| Formula | Symmetry | Method | Result |
|---|---|---|---|
| Sn2MgBeP4 | I-42m, no. 121 | PET-OMat-S+D3(BJ) (machine-learned potential) | volume of the conventional unit cell 348.5 Å³; number of atoms in the cell 16 |
| zinc-blende cobalt(II) oxide | - | HSE06 | conventional cell volume (8 atoms) 94.72 Å³ |
| Mo2Ti3N5 | R-3m, no. 166 | PBEsol | cell volume (hexagonal axes, Z = 3) 285.3 Å³; volume per atom 9.509 Å³ |
| 4H-silver | P6_3/mmc, no. 194 | PBEsol | unit cell volume 66.52 Å³; number of atoms in the cell 4 |